Calculated properties

Q: What does DFT (r2SCAN) give for RbTaO3 (R-3)?
A: The energy of the self-trapped electron level below the conduction band edge is 1.82 eV and the energy gain on self-trapping of an excess electron is 0.82 eV.